Calculated properties

r2SCAN+U+rVV10 gives RbLiCrCl6 in C2 a formation energy relative to the convex hull of 127 meV/atom and a calculated density of 2.43 g/cm3. r2SCAN+rVV10 predicts that barium tritelluride in Pmma has a Ba 5p PDOS per atom integrated over occupied states of 6.0, a centroid of the occupied Ba 5p PDOS (EF = 0) of -13.72 eV, a Te 5s PDOS per atom integrated over occupied states of 1.9, a centroid of the occupied Te 5s PDOS (EF = 0) of -11.03 eV, a Te 5p PDOS per atom integrated over occupied states of 4.5 and a centroid of the occupied Te 5p PDOS (EF = 0) of -2.57 eV. MACE-MPA-0 (machine-learned potential) predicts that Nb3Ga2 in P4/mbm has an enthalpy of formation of -0.34 eV atom⁻¹. r²SCAN gives the Ca2Pd2In(110) surface in C2/c (terminated by half a layer of Ca over Pd) an outward relaxation of surface Ca atoms relative to the slab center of -0.27 Å. AM05 gives BaMgPd2Cd2 in P-3m1 a volume per atom of 23.6 Å³ per atom. mBEEF predicts that α-Sn in Fd-3m (+2% biaxial strain in the (111) plane, other dimensions held) has a theoretical bandgap of 0.00 eV. Experimentally, unstrained Sn (α, Fd-3m) has a band gap of 0.0 eV (300 K). r²SCAN gives CrMnAs in P4/nmm (remark: metallic, and in good metals electrons carry most of the heat) a bulk modulus divided by modulus of rigidity of 1.90, a speed of longitudinal sound waves of 4.47 km s⁻¹, a transverse acoustic velocity of 2.48 km s⁻¹, a mean acoustic wave velocity of 2.76 km s⁻¹, a θD of 326 K and a minimum lattice thermal conductivity of 0.82 W/mK. r²SCAN predicts that Ag2FeGeS4 in I-42m has a mean Bader charge on silver atoms of 0.45 e, a mean Bader charge on iron atoms of 1.08 e, a mean Bader charge on germanium atoms of 1.38 e and a mean Bader charge on sulfur atoms of -0.84 e. r²SCAN predicts that TiTaWAl in P4mm has a volume per atom of 16.4 Å³ per atom. HSE predicts that PbMgS2 in R-3m has a theoretical min. direct gap of 2.04 eV, a theoretical band gap including spin-orbit coupling of 1.15 eV and a theoretical minimum vertical band gap in the presence of SOC of 1.70 eV. BLYP gives YAg2Al3 in P6/mmm a minimum optical phonon frequency ω_min at the Γ point (imaginary modes negative) of 58.67 cm-1. r2SCAN+rVV10 predicts that Ca2SbF in Cmce has a c-axis electron effective mass of 0.52 m_0, an electron mass parallel to the a-axis of 1.1 m_0 and an electron effective mass me* along the b direction of 8.6 m_0. r²SCAN predicts that vanadium digermanide in I4/mcm has an interband part of Im ε(ω) at a photon energy of 0.5 eV of 44, an interband part of Im ε(ω) at a photon energy of 0.75 eV of 48, an interband part of Im ε(ω) at a photon energy of 1 eV of 48, an interband part of Im ε(ω) at a photon energy of 1.25 eV of 32, an interband part of Im ε(ω) at a photon energy of 1.5 eV of 26 and an interband part of Im ε(ω) at a photon energy of 2 eV of 28. r²SCAN predicts that gallium(III) nitride in P4_2/mnm has a highest polar LO phonon frequency of 783 cm-1. In experiments on GaN (wurtzite, P63mc), the zone-centre LO phonon is 743 cm⁻¹ (E1). r²SCAN gives TiCoGe2 in Pbam a C11 of 243 GPa, a C12 of 85.5 GPa, a C13 of 94.0 GPa, a C22 of 255 GPa, a C23 of 106 GPa and a C33 of 331 GPa. r2SCAN+rVV10 gives Cs3In2Br9 in P63/mmc a mean Bader charge on cesium atoms of 0.86 e, a mean Bader charge on indium atoms of 1.51 e and a mean Bader charge on bromine atoms of -0.62 e. GGA-PBEsol predicts that Pt3Ni2Cd in P4/mmm has a minimum optical phonon frequency ω_min at the Γ point (imaginary modes negative) of 63.10 cm-1. r²SCAN gives YMnC2 in Cmcm an enthalpy of formation of -0.35 eV atom⁻¹. HSE predicts that KLuO2 in R-3m has a theoretical min. direct gap of 5.45 eV, a theoretical band gap including spin-orbit coupling of 5.40 eV and a theoretical minimum vertical band gap in the presence of SOC of 5.40 eV. r²SCAN predicts that La2Pd3AgP4 in P-4m2 (remark: metallic, and in good metals electrons carry most of the heat) has a bulk modulus divided by modulus of rigidity of 2.63, a speed of longitudinal sound waves of 4.93 km s⁻¹, a transverse acoustic velocity of 2.48 km s⁻¹, a mean acoustic wave velocity of 2.78 km s⁻¹, a θD of 313 K and a minimum lattice thermal conductivity of 0.79 W/mK. r2SCAN+rVV10 predicts that the P-3m1 TiS2(0001)/P4_2/mnm NiF2(110) interface has an interfacial work of separation of 0.302 J/m2, a minimum interfacial distance of 2.94 Å and an interface dipole barrier of -0.153 eV. r²SCAN predicts that W2Pd3Pt4 in C2/m has a shear modulus of 115 GPa, a Young's modulus of elasticity of 304 GPa, a lateral contraction ratio ν of 0.32, a calculated density of 18 g/cm3, a bulk modulus B of 274 GPa and a Ranganathan–Ostoja-Starzewski anisotropy index of 0.62. r2SCAN+rVV10 gives AcPaS4 in P4/mmm a formation energy relative to the convex hull of 24 meV/atom, a cohesive energy of 5.93 eV atom⁻¹, a calculated density of 6.51 g/cm3 and a formation energy E_f calculated with spin–orbit coupling (SOC) of -2.102 eV atom⁻¹. r2SCAN+rVV10 predicts that La6Sn2AsSe3 in C2/m has an average interband ε₂ between 800 and 2500 nm of 10.